| formula | space group | system | theory | lattice thermal conductivity along c at 300 K by the Boltzmann equation in r2SCAN+U [W/(m K)] |
|---|---|---|---|---|
| Al2WO6 | P42/mnm | temperature: 300 | r²SCAN+U | 14.38 |